DFT results

1. W3Ta2Mo7 (space group Immm): AM05 (remark: doubtful: it includes the strain energy of another functional's geometry) formation energy referenced to the Fm-3m phases of WMo3 and WTa3 -83.56 meV per atom